Q: What does r2SCAN give for Mg2PtIrO8 (space group Cmmm)?
A: The field gradient's asymmetry (Mg) is 0.99, the quadrupole coupling size (Mg) is 1.20 MHz and the highest NQR line (Mg) is 0.317 MHz.

Task: estimate the r2SCAN with spin–orbit coupling result for AgTe₂F₉ (space group No. 2).
Answer: valence spin splitting 0.00 meV, valence spin splitting coefficient α 0.00 eV Å, conduction spin splitting 0.00 meV and conduction spin splitting coefficient α 0.00 eV Å

Q: What does r2SCAN+rVV10 give for KYCdSe₃ (space group No. 63)?
A: The mean Bader charge (K) is 0.83 e, the mean Bader charge (Y) is 1.97 e, the mean Bader charge (Cd) is 0.63 e and the mean Bader charge (Se) is -1.14 e.

Q: What does r2SCAN give for Y₄PdAg₂Ga (space group No. 166)?
A: The electrons per atom (filled shells, Y 4d) is 2.1, the band centre from the Fermi level (filled shells, Y 4d) is -2.13 eV, the electrons per atom (filled shells, Pd 4d) is 9.3, the band centre from the Fermi level (filled shells, Pd 4d) is -3.34 eV, the electrons per atom (filled shells, Ag 4d) is 9.7 and the band centre from the Fermi level (filled shells, Ag 4d) is -5.40 eV.

Q: What does r2SCAN give for Ca₃Hf₃WN₈ (space group No. 166)?
A: The elastic constant (C11) is 399 GPa, the elastic constant (C12) is 89.5 GPa, the elastic constant (C13) is 66.7 GPa, the elastic constant (C33) is 316 GPa, the elastic constant (C44) is 100 GPa and the elastic constant (C14) is -6.6 GPa.

Q: What does r2SCAN give for HfTi3C4 (space group R-3m)?
A: The net moment is 0.00 μB/atom.

Q: What does TM give for Pd₂CuSn (space group No. 139) (ε_biax = -4.5% in the (010) plane, all other strains zero)?
A: The density of states within about 0.2 eV of the Fermi level is 0.355 states/eV per atom, the mean Fermi velocity is 8.264 10⁵ m/s, the energy relative to the unstrained cell is 86.70 meV/atom and the mean in-plane stress, positive in tension is -22.39 GPa.

Task: estimate the r2SCAN+rVV10 result for PtZr6Cl15 (space group Im-3m).
Answer: nearest neighbours (Zr–Cl) 2.56 Å and nearest neighbours (Pt–Zr) 2.58 Å

Q: What does HSE06 give for ZrVSi₂O₇ (space group No. 5) (alternating spin-up and spin-down (110) planes)?
A: The net moment is 0.00 μB/atom.

Task: estimate the HSE06 with spin–orbit coupling result for As₂P (space group No. 12).
Answer: undoped Seebeck coefficient (best conducting, 900 K) 93 μV/K, undoped Seebeck coefficient (second, 900 K) -541 μV/K and undoped Seebeck coefficient (third, 900 K) -522 μV/K

Q: What does r2SCAN give for BaAg2In3 (space group C2/m)?
A: The states at the Fermi level is 0.37 per eV per atom.

Q: What does HSE06 give for Cd on In's site next to Mg on In's site in zinc-blende InP (space group F-43m) (remark: shallow levels aren't counted)?
A: The lowest stable charge is -2 e.

Task: estimate the r2SCAN result for La₂PdCu₃Zn₄ (space group No. 115).
Answer: mean Bader charge (La) 1.53 e, mean Bader charge (Pd) -0.86 e, mean Bader charge (Cu) -0.53 e and mean Bader charge (Zn) -0.15 e

Task: estimate the r2SCAN+rVV10 result for PbS(111) (Fm3̄m) on GaGeTe(0001) (R3̄m).
Answer: work of separation 0.25 J/m², shortest distance across 3.76 Å and interface dipole -0.16 eV

Q: What does r2SCAN give for Ca6InAl2 (space group Immm)?
A: The states at the Fermi level is 0.61 per eV per atom.

Task: estimate the r2SCAN result for Li₂CrHf₂S₆ (space group No. 12).
Answer: electrons per atom (filled shells, Cr 3d) 4.7, band centre from the valence band top (filled shells, Cr 3d) -2.41 eV, electrons per atom (filled shells, Hf 5d) 2.6, electrons per atom (filled shells, S 3p) 4.8 and band centre from the valence band top (filled shells, S 3p) -4.11 eV

Task: estimate the r2SCAN result for RbGd₂CuS₄(130) (space group No. 63) (half a layer of Cu termination above Rb).
Answer: moment within spheres of topmost atoms (Gd) 6.95 μB

Task: estimate the r2SCAN+rVV10 result for ordered W₀.₅Mo₀.₅S₂ (space group No. 35) (remark: without LO-TO splitting).
Answer: top optical phonon 458 cm-1

Q: What does r2SCAN give for KIr₂GeP (space group No. 107)?
A: The states at Fermi level with spin-orbit coupling is 0.24 per eV per atom.

Task: estimate the r2SCAN+U result for MnSnF₄ (space group No. 15).
Answer: energy above hull 94 meV/atom, density 4.71 g/cm³ and formation energy with spin-orbit coupling -2.585 eV/atom

Q: What does r2SCAN+rVV10 give for Ca₄GeI₄ (space group No. 12)?
A: The energy of formation is -1.50 eV/atom.

Q: What does r2SCAN+U give for MgMn₄O₈ (space group No. 166)?
A: The bulk modulus is 106 GPa.

Q: What does HSE06 with spin–orbit coupling give for electrons in Cs2Se3 (space group Cmc21)?
A: The Seebeck coefficient at 300 K (doping 1e+18 per cm³) is -459 μV/K, the Seebeck coefficient at 300 K (doping 1e+19 per cm³) is -264 μV/K, the Seebeck coefficient at 300 K (doping 1e+20 per cm³) is -100 μV/K and the Seebeck coefficient at 300 K (doping 1e+21 per cm³) is -18 μV/K.

Q: What does HSE06 give for Ge on Ga's site next to a vacancy of Ga in β-Ga2O3 (space group C2/m)?
A: The transition level above valence band (0/-2) is 1.58 eV and the transition level below conduction band (0/-2) is 2.60 eV.

Q: What does r2SCAN give for Y2Rh3IrP4 (space group P-4m2)?
A: The mean interband ε2 from 800 to 2500 nm is 23.

Task: estimate the PET-OMAD-S (machine-learned potential) result for InAl₃SbAs₃ (space group No. 156) (lattice parameters set to GaAl₃SbAs₃ values) (remark: without LO-TO splitting).
Answer: top optical phonon 376 cm-1

Q: What does r2SCAN+rVV10 give for Pm-3m YB6(110) on I4mm BaSrTi2O6(100) [perovskite (110)]?
A: The shortest distance across is 1.38 Å and the interface dipole is 1.33 eV.

Task: estimate the PBEsol result for Mg₂InPN₄ (space group No. 31).
Answer: mean electron mass 0.28 m_e

Task: estimate the r2SCAN result for InAl7N8 (space group Cm).
Answer: mean longitudinal polar phonon 105 meV

Q: What does G0W0@r2SCAN (with r2SCAN's spin-orbit coupling added) give for Zn₃Sb₂As₂O₆F₆ (space group No. 42)?
A: The calculated least direct gap by G0W0 with spin-orbit coupling is 6.08 eV and the calculated excess of the least direct gap over the band gap by G0W0 with spin-orbit coupling is 0.00 eV.

Task: estimate the r2SCAN result for TaFeRu₂ (space group No. 123).
Answer: absorption of a small sphere in water (400 to 700 nm) 7.7 μm²/μm³ and absorption of a small sphere in water (700 to 1350 nm) 2.8 μm²/μm³

Task: estimate the r2SCAN+rVV10 result for Rb₄Pd (space group No. 63).
Answer: density 2.27 g/cm³ and cohesive energy 1.48 eV/atom